Computed values

Calculations on orthorhombic ScCuO$_{2}$ (Cmcm, orthorhombic) with PBEsol yield a unit cell volume of 200.2 Å³ and a number of atoms in the cell of 16.

With MACE-MPA-0+D3(BJ) (machine-learned potential), we obtain for tetragonal LiAgO (I4/mmm, tetragonal) a conventional cell volume (24 atoms) of 317.3 Å³ and a volume per atom of 13.22 Å³.

Calculations on rhombohedral InAlTe$_{3}$ (R3m, rhombohedral) with vdW-DF3-opt1 yield a unit cell volume (hexagonal axes) of 425.2 Å³ and a number of atoms in the cell of 15.

With r²SCAN+rVV10, we obtain for BaTiTeO6 (Pmc21) a unit cell volume (Z = 2) of 232.7 Å³ and a volume per atom of 12.93 Å³.

With PBEsol, we obtain for orthorhombic Pt$_{3}$Pd$_{3}$Ag$_{3}$InGa$_{2}$ (Cmm2, orthorhombic) a conventional cell volume of 371.0 Å³ and a number of formula units Z of 2.

Calculations on rhombohedral Pd$_{2}$PtAu$_{2}$ (R-3m, rhombohedral) with r2SCAN yield a unit-cell volume (hexagonal axes, 15 atoms) of 240.3 Å³.

Calculations on BiVO4 (C2) with r2SCAN yield a volume of the conventional unit cell (12 atoms) of 185.4 Å³.

Calculations on cubic NiAlSb (F-43m, cubic) with LDA yield a cell volume of 199.3 Å³ and a number of formula units Z of 4.

Calculations on tetragonal SrWNiAs$_{2}$ (I-4m2, tetragonal) with PBEsol yield a volume of the conventional unit cell of 196.0 Å³ and a number of atoms in the cell of 10.

With PET-MAD-S 1.6 (machine-learned potential), we obtain for tetragonal Hf$_{2}$PdSb$_{3}$ (P-4m2, tetragonal) a conventional cell volume of 133.1 Å³ and a number of atoms in the cell of 6.

With PBE, we obtain for rhombohedral HfTi$_{2}$B$_{6}$ (R-3m, rhombohedral) a conventional cell volume (hexagonal axes) of 245.2 Å³, a number of atoms in the cell of 27 and a volume per atom of 9.080 Å³.

Calculations on LiCo6P4 (P-6m2) with PBEsol yield a volume of the conventional unit cell of 119.1 Å³ and a number of atoms in the cell of 11.

With r2SCAN, we obtain for BaMnSc2S5 (Pbam) a cell volume V of 810.7 Å³ and a number of formula units Z of 4.

Calculations on Pb2(VO)3(SeO3)5 (Pnma) with LAK yield a unit-cell volume of 1692 Å³ and a number of formula units Z of 4.

With r2SCAN, we obtain for ScCa2TaO6 (Fm-3m) a volume of the unit cell of 516.4 Å³ and a number of formula units Z of 4.

With optB88-vdW, we obtain for cubic CdZrF$_{6}$ (cadmium hexafluorozirconate) (Fm-3m, cubic) a cell volume V of 622.9 Å³ and a number of atoms in the cell of 32.

With r²SCAN+rVV10, we obtain for triclinic C$_{10}$H$_{24}$GaN$_{3}$ (P-1, triclinic) a unit cell volume of 601.9 Å³ and a number of formula units Z of 2.

With HSE06, we obtain for monoclinic Nb$_{2}$WSiGe$_{5}$ (C2, monoclinic) a unit cell volume of 276.1 Å³ and a number of formula units Z of 2.

With HSE06+D3(BJ), we obtain for monoclinic BiY$_{3}$Se$_{6}$ (Pm, monoclinic) a unit-cell volume (Z = 1) of 269.9 Å³.

Calculations on monoclinic In$_{3}$AlN$_{4}$ (Cm, monoclinic) with r2SCAN yield a volume of the unit cell of 226.7 Å³, a number of formula units Z of 2 and a volume per atom of 14.17 Å³.

With HSE06+D3(BJ), we obtain for triclinic C$_{17}$H$_{22}$B$_{10}$ (P-1, triclinic) (remark: doubtful: the cell isn't fully relaxed) a unit cell volume of 887.4 Å³, a number of atoms in the cell of 98 and a volume per atom of 9.055 Å³.

With PBEsol, we obtain for hexagonal Sr$_{3}$NiPd$_{8}$ (P-6m2, hexagonal) a cell volume V of 442.3 Å³ and a number of atoms in the cell of 24.

Calculations on CaCoNi2Ga4 (R-3m) with MACE-MPA-0 (machine-learned potential) yield a conventional cell volume (hexagonal axes) of 382.8 Å³ and a number of atoms in the cell of 24.

Calculations on monoclinic IrPt$_{2}$Al$_{4}$ (C2/m, monoclinic) with MACE-MPA-0 (machine-learned potential) yield a conventional cell volume (Z = 2) of 216.9 Å³ and a volume per atom of 15.49 Å³.

With PET-OMat-S (machine-learned potential), we obtain for Ru2RhNi2Al5 (P4mm) a cell volume of 129.8 Å³ and a number of formula units Z of 1.

With PBEsol, we obtain for trigonal Cd$_{4}$S$_{2}$SeTe (P3m1, trigonal) a volume of the unit cell of 222.0 Å³ and a number of atoms in the cell of 8.

With r²SCAN+rVV10, we obtain for orthorhombic Zr$_{2}$Ta$_{2}$MoC$_{5}$ (Imm2, orthorhombic) a unit cell volume (20 atoms) of 231.5 Å³ and a volume per atom of 11.57 Å³.

With PBE, we obtain for cubic Ni$_{4}$GeS$_{8}$ (F-43m, cubic) a volume of the conventional unit cell of 916.9 Å³, a number of atoms in the cell of 52 and a volume per atom of 17.63 Å³.

With r2SCAN, we obtain for monoclinic LiHf$_{3}$As$_{4}$ (P2/c, monoclinic) a conventional cell volume (16 atoms) of 315.4 Å³.

With LDA, we obtain for tetragonal In$_{2}$PAs (I-42d, tetragonal) a cell volume V (16 atoms) of 415.7 Å³.

Calculations on 3C-silver with LDA yield a conventional cell volume (4 atoms) of 64.42 Å³.

With rSCAN, we obtain for δ-chromium a unit cell volume (8 atoms) of 90.38 Å³.